Computed values

According to r²SCAN+rVV10, Ga2Se5 [I4/m] has a lattice vibrational entropy at 50 K of 35.0 J/(mol K), a lattice vibrational entropy at 100 K of 97.3 J/(mol K), a lattice vibrational entropy at 200 K of 193.9 J/(mol K), a lattice vibrational entropy at 298 K of 258.3 J/(mol K), a lattice vibrational entropy at 600 K of 377.3 J/(mol K) and a lattice vibrational entropy at 1000 K of 465.5 J/(mol K).
At the r²SCAN level, CoGeMnRh [F4̄3m] shows a lattice vibrational entropy at 50 K of 6.4 J/(mol K), a lattice vibrational entropy at 100 K of 31.2 J/(mol K), a lattice vibrational entropy at 200 K of 81.2 J/(mol K), a lattice vibrational entropy at 298 K of 116.8 J/(mol K), a lattice vibrational entropy at 600 K of 183.6 J/(mol K) and a lattice vibrational entropy at 1000 K of 234.0 J/(mol K).
At the r²SCAN level, S₃Y₂ [Pnma] shows a lattice vibrational entropy at 50 K of 10.0 J/(mol K), a lattice vibrational entropy at 100 K of 40.5 J/(mol K), a lattice vibrational entropy at 200 K of 101.0 J/(mol K), a lattice vibrational entropy at 298 K of 144.5 J/(mol K), a lattice vibrational entropy at 600 K of 228.0 J/(mol K) and a lattice vibrational entropy at 1000 K of 290.5 J/(mol K).
At the r²SCAN level, CaGa₄O₇ [C2/c] shows a lattice vibrational entropy at 50 K of 16 J/(mol K), a lattice vibrational entropy at 100 K of 61 J/(mol K), a lattice vibrational entropy at 200 K of 156 J/(mol K), a lattice vibrational entropy at 298 K of 236 J/(mol K), a lattice vibrational entropy at 600 K of 412 J/(mol K) and a lattice vibrational entropy at 1000 K of 557 J/(mol K).
At the r²SCAN+U level, Mn₃O₇Zn [R3̄] shows a lattice vibrational entropy at 50 K of 7 J/(mol K), a lattice vibrational entropy at 100 K of 30 J/(mol K), a lattice vibrational entropy at 200 K of 95 J/(mol K), a lattice vibrational entropy at 298 K of 161 J/(mol K), a lattice vibrational entropy at 600 K of 318 J/(mol K) and a lattice vibrational entropy at 1000 K of 450 J/(mol K).
According to r²SCAN, Ag₂S₄SrTi [I222] has a lattice vibrational entropy at 50 K of 56.8 J/(mol K), a lattice vibrational entropy at 100 K of 129.6 J/(mol K), a lattice vibrational entropy at 200 K of 234.4 J/(mol K), a lattice vibrational entropy at 298 K of 305.6 J/(mol K), a lattice vibrational entropy at 600 K of 439.2 J/(mol K) and a lattice vibrational entropy at 1000 K of 539.2 J/(mol K).
At the r²SCAN+rVV10 level, Ba₂PtSe [R3̄m] shows a lattice vibrational entropy at 50 K of 42.8 J/(mol K), a lattice vibrational entropy at 100 K of 96.4 J/(mol K), a lattice vibrational entropy at 200 K of 160.8 J/(mol K), a lattice vibrational entropy at 298 K of 199.6 J/(mol K), a lattice vibrational entropy at 600 K of 268.8 J/(mol K) and a lattice vibrational entropy at 1000 K of 319.6 J/(mol K).
According to r²SCAN, O₅PdSrV [P1̄] has a lattice vibrational entropy at 50 K of 12.0 J/(mol K), a lattice vibrational entropy at 100 K of 45.6 J/(mol K), a lattice vibrational entropy at 200 K of 114.4 J/(mol K), a lattice vibrational entropy at 298 K of 170.4 J/(mol K), a lattice vibrational entropy at 600 K of 289.6 J/(mol K) and a lattice vibrational entropy at 1000 K of 385.6 J/(mol K).
At the r²SCAN level, Ba₂IrO₆Zn [Fm3̄m] shows a lattice vibrational entropy at 50 K of 19 J/(mol K), a lattice vibrational entropy at 100 K of 71 J/(mol K), a lattice vibrational entropy at 200 K of 169 J/(mol K), a lattice vibrational entropy at 298 K of 245 J/(mol K), a lattice vibrational entropy at 600 K of 402 J/(mol K) and a lattice vibrational entropy at 1000 K of 525 J/(mol K).
According to r²SCAN, O₆Sr₃Te [P2₁/c] has a lattice vibrational entropy at 50 K of 20 J/(mol K), a lattice vibrational entropy at 100 K of 68 J/(mol K), a lattice vibrational entropy at 200 K of 160 J/(mol K), a lattice vibrational entropy at 298 K of 234 J/(mol K), a lattice vibrational entropy at 600 K of 388 J/(mol K) and a lattice vibrational entropy at 1000 K of 510 J/(mol K).
According to r²SCAN+rVV10, Ba3Zn2P4 [C2/m] has a lattice vibrational entropy at 50 K of 40.5 J/(mol K), a lattice vibrational entropy at 100 K of 119.7 J/(mol K), a lattice vibrational entropy at 200 K of 242.1 J/(mol K), a lattice vibrational entropy at 298 K of 324.0 J/(mol K), a lattice vibrational entropy at 600 K of 475.2 J/(mol K) and a lattice vibrational entropy at 1000 K of 589.5 J/(mol K).
According to r²SCAN+rVV10, In₂SSn [I4̄2d] has a lattice vibrational entropy at 50 K of 32.0 J/(mol K), a lattice vibrational entropy at 100 K of 70.8 J/(mol K), a lattice vibrational entropy at 200 K of 127.6 J/(mol K), a lattice vibrational entropy at 298 K of 164.8 J/(mol K), a lattice vibrational entropy at 600 K of 232.8 J/(mol K) and a lattice vibrational entropy at 1000 K of 283.6 J/(mol K).
At the r²SCAN level, B₆Ba₃Ge₂O₁₆ [P1̄] shows a lattice vibrational entropy at 50 K of 40 J/(mol K), a lattice vibrational entropy at 100 K of 124 J/(mol K), a lattice vibrational entropy at 200 K of 289 J/(mol K), a lattice vibrational entropy at 298 K of 432 J/(mol K), a lattice vibrational entropy at 600 K of 778 J/(mol K) and a lattice vibrational entropy at 1000 K of 1085 J/(mol K).
At the r²SCAN+rVV10 level, AuCuIn₂Te₄ [I4̄2m] shows a lattice vibrational entropy at 50 K of 82.4 J/(mol K), a lattice vibrational entropy at 100 K of 173.6 J/(mol K), a lattice vibrational entropy at 200 K of 295.2 J/(mol K), a lattice vibrational entropy at 298 K of 371.2 J/(mol K), a lattice vibrational entropy at 600 K of 508.8 J/(mol K) and a lattice vibrational entropy at 1000 K of 610.4 J/(mol K).
According to r²SCAN, ordered BeSnAs₀.₅P₁.₅ [C2] has a lattice vibrational entropy at 50 K of 8.4 J/(mol K), a lattice vibrational entropy at 100 K of 27.6 J/(mol K), a lattice vibrational entropy at 200 K of 65.2 J/(mol K), a lattice vibrational entropy at 298 K of 96.0 J/(mol K), a lattice vibrational entropy at 600 K of 158.8 J/(mol K) and a lattice vibrational entropy at 1000 K of 208.0 J/(mol K).
According to r²SCAN+U, FeCrTeO6 [P42nm] has a lattice vibrational entropy at 50 K of 3.6 J/(mol K), a lattice vibrational entropy at 100 K of 23.4 J/(mol K), a lattice vibrational entropy at 200 K of 81.0 J/(mol K), a lattice vibrational entropy at 298 K of 137.7 J/(mol K), a lattice vibrational entropy at 600 K of 267.3 J/(mol K) and a lattice vibrational entropy at 1000 K of 375.3 J/(mol K).